PBEsol+DMFT predicts that ScPd2ZnGa2 (space group P-3m1) has an electronic heat capacity coefficient γ of 6.444 mJ/(mol K²).

PBEsol+DMFT gives the (100) surface plane of SrCo2Ga2 (space group P4/nmm) (film thickness 4.2 Å) an electronic heat capacity coefficient γ of 42.390 mJ/(mol K²).

PBEsol+DMFT gives the (001) surface plane of TaNb2Ge6 (space group C222) (film thickness 6.7 Å) an electronic heat capacity coefficient γ of 24.147 mJ/(mol K²).

PBEsol+DMFT gives ScTi2Co3 (space group P4/mmm) an electronic heat capacity coefficient γ of 25.200 mJ/(mol K²).